First-principles data

r²SCAN predicts that Zr$_2$CoP in Pmmn, No. 59 has a unit cell volume of 132.2 Å³, a number of formula units Z of 2 and a volume per atom of 16.53 Å³.
PBEsol predicts that NbMoC$_2$ in P-6m2, No. 187 has a unit-cell volume (Z = 1) of 42.70 Å³ and a volume per atom of 10.67 Å³.
r²SCAN predicts that Zr$_8$C$_3$Se$_6$ in P2$_1$/m, No. 11 has a conventional cell volume of 630.0 Å³, a number of atoms in the cell of 34 and a volume per atom of 18.53 Å³.
PBE+D3 predicts that fluorite CaF$_2$ has a volume of the unit cell (Z = 4) of 165.3 Å³.